First-principles data

Ti$_6$ZnBi (No. 187); DFT (r2SCAN); zz component of the Zn electric-field-gradient tensor in its principal axis system: 0.98 ×10²¹ V/m²; asymmetry parameter of the electric field gradient at Zn: 0.00; magnitude of the Zn quadrupole coupling constant: 2.90 MHz; frequency of the uppermost Zn NQR line: 0.870 MHz; zz component of the Bi electric-field-gradient tensor in its principal axis system: 4.74 ×10²¹ V/m²; asymmetry parameter of the electric field gradient at Bi: 0.00